At the DFT (r2SCAN) level, CsAs4F13 [I-4] (remark: signs depend on the cell's orientation) shows a second-harmonic coefficient (d31) of 0.58 pm/V and a second-harmonic coefficient (d14) of 0.32 pm/V.
According to r²SCAN+rVV10, HgCdAsBr [Pmma] (remark: without LO-TO splitting) has a top optical phonon of 246 cm-1.
According to r²SCAN+rVV10, RbBiSiS4 [P21/c] has a quadrupole coupling size (Bi) of 128 MHz, a highest NQR line (Bi) of 21.2 MHz, a field gradient Vzz (Si) of 1.07 ×10²¹ V/m² and a field gradient's asymmetry (Si) of 0.97.
At the DFT (r2SCAN) level, Zr2Pt2Zn [P4/mbm] shows a plasma frequency of 4.19 eV, a rms Fermi velocity of 4.57 ×10⁵ m/s, a resistivity times mean free path of 13.7 ×10⁻¹⁶ Ω m², a lowest plasma frequency of 3.45 eV, a highest plasma frequency of 5.38 eV and a resistivity times mean free path along best axis of 9.21 ×10⁻¹⁶ Ω m².
According to vdW-DF2, RuOCl2 [Immm] (at 2 GPa) has a calculated band gap of 0.00 eV.
According to DFT (r2SCAN), the 119Sn Mössbauer parameters of YFeSn3 [Cmmm] has a mean isomer shift against CaSnO3 or SnO2 of 1.90 mm/s.
At the r²SCAN + spin-orbit coupling level, Ag5(AsO4)F2 [Amm2] (remark: The undoped crystal's own electrons and holes change the coefficient by 10 μV/K or more up to 10²⁰ per cm³ at 300 K, up to 10²⁰ at 600 K and up to 10²¹ at 900 K, and the second set's often at heavier doping and lower temperature too. Those values, of which some even have their sign reversed, hang on the gap, and on giving electrons and holes the same relaxation time. r2SCAN usually makes a gap too narrow. HSE06 gives these bands a gap of 1.15 eV) shows a undoped Seebeck coefficient (300 K) of -80 μV/K, a undoped Seebeck coefficient (600 K) of -69 μV/K and a undoped Seebeck coefficient (900 K) of -74 μV/K.
According to HSE06 + spin-orbit coupling, the Ga0.4375Al0.5625Sb/AlSb0.9375As0.0625 heterojunction (substrate: InAs(001)) has an electron barrier from the first layer into the second of 0.000 eV, a hole barrier from the first layer into the second of 0.241 eV, a calculated first layer's gap of 1.224 eV and a calculated second layer's gap of 1.465 eV.
At the DFT (r2SCAN) level, MoFePt2 [I4/mmm] shows a reflectance (450 nm) of 58 %, a reflectance (550 nm) of 59 %, a reflectance (633 nm) of 59 % and a reflectance (650 nm) of 59 %.
At the DFT (r2SCAN) level, Na2NpSnS4 [P2/m] shows a net moment of 0.00 μB/atom.
At the r²SCAN+U level, alluaudite-type NaCo3(HPO4)2(PO4) shows an electrons per atom (filled shells, O 2p) of 5.1 and a band centre from the valence band top (filled shells, O 2p) of -3.79 eV.
At the r²SCAN+rVV10 level, a film of Fm-3m LaMg3(110) on Im-3m W(110), fit 2 shows a work of separation of 2.87 J/m², a shortest distance across of 2.75 Å and a contact potential of -1.45 eV.
According to B3LYP, orthorhombic dicalcium germanide has a calculated least direct gap of 1.35 eV.
According to hybrid DFT (HSE06), Na2GeTeO6 [R-3] (on the lattice of Na2TiTeO6) has a mean distance to the nearest neighbour of 2.007 Å and a mean distance from the Ge site to its 6 nearest neighbours of 1.926 Å.
At the r²SCAN+rVV10 level, Sb2Si3S6 [P-1] shows a net moment of 0.00 μB/atom.
According to r²SCAN+rVV10 shifted to the HSE06 gap, CsTcHBr6 [P-1] has a calculated onset above band gap of 0.06 eV, an onset of direct absorption at 10 per μm of 2.82 eV, a direct absorption at 589 nm of 0.00 per μm and an efficiency of an ideal solar cell 0.5 μm thick by direct absorption of 11.6 %.